When Cu2 K1 Pt3 in #191 is calculated with r2SCAN, the formation energy is -0.17 eV atom⁻¹.